First-principles data

According to DFT-r2SCAN, tetragonal Fe4Co (I4/m, tetragonal) has a C16 of 22.2 GPa. According to DFT-r2SCAN, monoclinic Pd8GaSi2 (C2/m, monoclinic) has a C11 of 194 GPa, a C12 of 143 GPa, a C13 of 137 GPa, a C22 of 241 GPa, a C23 of 172 GPa and a C33 of 202 GPa. At the DFT-r2SCAN level, Pd8Ge2Te (C2/m) shows a C44 of 56.6 GPa, a C55 of 26.4 GPa, a C66 of 58.7 GPa, a C15 of -15.5 GPa, a C25 of 2.0 GPa and a C35 of -0.8 GPa. According to DFT-r2SCAN, tetragonal Sc5Co4Pd (P4/mmm, tetragonal) has a C11 of 190 GPa, a C12 of 59.5 GPa, a C13 of 60.2 GPa, a C33 of 192 GPa, a C44 of 58.0 GPa and a C66 of 60.8 GPa. At the DFT-r2SCAN level, trigonal Sr3Al3Ge2SbO14 (P321, trigonal) shows a C11 of 161 GPa, a C12 of 74.3 GPa, a C13 of 78.2 GPa, a C33 of 211 GPa, a C44 of 60.3 GPa and a C14 of -8.8 GPa. According to DFT-r2SCAN, monoclinic Ca2BiPdO6 (P2_1/c, monoclinic) has a C11 of 209 GPa, a C12 of 127 GPa, a C13 of 90.2 GPa, a C22 of 249 GPa, a C23 of 96.0 GPa and a C33 of 231 GPa. At the DFT-r2SCAN level, hexagonal Ti6Bi2As (P-62m, hexagonal) shows a C11 of 174 GPa, a C12 of 101 GPa, a C13 of 81.7 GPa, a C33 of 158 GPa and a C44 of 58.5 GPa. According to r2SCAN+U, monoclinic Ca2MnTaO6 (P2_1/m, monoclinic) has a C11 of 255 GPa, a C12 of 101 GPa, a C13 of 112 GPa, a C22 of 316 GPa, a C23 of 99.2 GPa and a C33 of 267 GPa. According to DFT-r2SCAN, monoclinic MgAg4Ga3 (C2/m, monoclinic) has a C44 of 14.3 GPa, a C55 of 23.3 GPa, a C66 of 18.6 GPa, a C15 of 9.8 GPa, a C25 of -11.1 GPa and a C35 of 2.3 GPa. According to r2SCAN+U, tetragonal CsMnF4 (P4/n, tetragonal) has a C11 of 83.6 GPa, a C12 of 27.7 GPa, a C13 of 21.4 GPa, a C33 of 67.8 GPa, a C44 of 16.6 GPa and a C66 of 15.2 GPa. At the r2SCAN+rVV10 level, tetragonal BiSn4S5 (I4, tetragonal) (remark: elastically unstable) shows a C11 of 96.6 GPa, a C12 of 23.7 GPa, a C13 of 13.4 GPa, a C33 of 74.1 GPa, a C44 of -4.3 GPa and a C66 of 22.0 GPa. At the DFT-r2SCAN level, PdCu2Zn4 (I4/mmm) (remark: elastically unstable) shows a C11 of 127 GPa, a C12 of 129 GPa, a C13 of 110 GPa, a C33 of 133 GPa, a C44 of 67.4 GPa and a C66 of 84.1 GPa. At the r2SCAN+rVV10 level, BaZrTe3 (Pnma) shows a C11 of 45.8 GPa, a C12 of 26.9 GPa, a C13 of 32.1 GPa, a C22 of 73.0 GPa, a C23 of 23.3 GPa and a C33 of 67.6 GPa. According to DFT-r2SCAN, Ba4SrGa5Sn (P-6m2) has a C11 of 65.8 GPa, a C12 of 14.1 GPa, a C13 of 19.6 GPa, a C33 of 69.1 GPa and a C44 of 24.0 GPa. According to DFT-r2SCAN, monoclinic Bi5CuS8 (C2, monoclinic) has a C46 of -4.5 GPa. According to r2SCAN+rVV10, cubic LaRh4Bi12 (Im-3, cubic) has a C11 of 146 GPa, a C12 of 49.3 GPa and a C44 of 23.8 GPa.